Formula	Symmetry	Functional	Lowest polar phonon frequency [cm^-1]
tetragonal copper(II) chromite	I4<sub>1</sub>/amd	derived from displacements and Berry phases for the dielectric response (r2SCAN+U)	50